{"compound": "AgZn₂AlTe₄ (silver zinc aluminum telluride)", "space_group": "I-42m", "method": "r2SCAN", "unit cell volume (Z = 2) [Å³]": 474.1, "volume per atom [Å³]": 29.63}
{"compound": "Ca₂CuNiN₂ (calcium copper nickel nitride)", "space_group": "P4₂/mnm", "method": "r2SCAN", "cell volume V (12 atoms) [Å³]": 178.8}
{"compound": "K₂MgSnI₆ (potassium magnesium tin iodide)", "space_group": "P312", "method": "r²SCAN+rVV10", "unit cell volume [Å³]": 410.6, "number of formula units Z": 1}
{"compound": "Sr2NbN3", "space_group": "C2/c", "method": "r2SCAN", "volume of the unit cell (Z = 8) [Å³]": 851.3}
{"compound": "laurite (RuS₂)", "method": "r²SCAN+D4", "volume of the conventional unit cell (12 atoms) [Å³]": 177.0}
{"compound": "Ba₃Ti₃O₈ (barium titanium oxide)", "space_group": "C2/m", "method": "HSE06", "unit cell volume [Å³]": 392.6, "number of atoms in the cell": 28}
{"compound": "Bi₃CmRu₄O₁₄", "space_group": "R-3m", "method": "r2SCAN", "unit cell volume (hexagonal axes, 66 atoms) [Å³]": 827.0, "volume per atom [Å³]": 12.53}
{"compound": "HfSn2SSe5", "space_group": "P3m1", "method": "r²SCAN+rVV10", "volume of the unit cell [Å³]": 228.7, "number of atoms in the cell": 9}
{"compound": "Pb₂SSe", "space_group": "P3m1", "method": "PET-MAD-S 1.6 (machine-learned potential)", "unit cell volume [Å³]": 137.9, "number of formula units Z": 1, "volume per atom [Å³]": 34.48}
{"compound": "Fe₂Gd₂O₃Se₂", "space_group": "I4/mmm", "method": "PBEsol", "unit-cell volume [Å³]": 274.9, "number of atoms in the cell": 18}
{"compound": "LaIr₃ intermetallic", "space_group": "R-3m", "method": "PET-OMat-S (machine-learned potential)", "volume of the conventional unit cell (hexagonal axes, Z = 9) [Å³]": 676.9}
{"compound": "GaIn₃TeSe₃", "space_group": "Cm", "method": "PBE+D3(BJ)", "volume of the conventional unit cell (16 atoms) [Å³]": 470.3}